First-principles data

When filled skutterudite Ru₄SrAs₁₂ is calculated with r2SCAN, the unit cell volume is 625.9 Å³ and the number of formula units Z is 2. We ran CHGNet 0.3.0 (machine-learned potential) on NiO (R-3m) and found that its unit cell volume (hexagonal axes, Z = 3) is 56.55 Å³.